Computed values

trigonal Ti3TaAl2C2 (titanium tantalum aluminum carbide) (space group P3m1, trigonal) by GGA-PBEsol → cell volume V 109.7 Å³, number of atoms in the cell 8
hexagonal strontium manganese trioxide (space group P63/mmc, hexagonal) by MACE-MPA-0 (machine-learned potential) (remark: not the ground state) → volume of the unit cell (Z = 2) 128.9 Å³
β-molybdenum monoboride (space group Cmcm, orthorhombic) by r²SCAN → cell volume 82.40 Å³, number of atoms in the cell 8
rhombohedral Li4Ru3NiO8 (lithium ruthenium nickel oxide) (space group R-3m, rhombohedral) by PET-OMat-S (machine-learned potential) → cell volume (hexagonal axes) 446.0 Å³, number of atoms in the cell 48
Pa3Mn2Al3 (space group Cmcm) by r²SCAN → unit cell volume 648.0 Å³, number of atoms in the cell 32
orthorhombic LiAgS (lithium silver sulfide) (space group Fddd, orthorhombic) by r²SCAN → volume of the conventional unit cell (Z = 16) 902.9 Å³, volume per atom 18.81 Å³
cubic palladium monogermanide (space group P213, cubic) by MACE-MPA-0 (machine-learned potential) → volume of the unit cell (8 atoms) 128.1 Å³, volume per atom 16.01 Å³
rhombohedral PdPtSe2 (palladium platinum selenide) (space group R3m, rhombohedral) by r2SCAN+rVV10 → unit cell volume (hexagonal axes) 235.4 Å³, number of formula units Z 3, volume per atom 19.62 Å³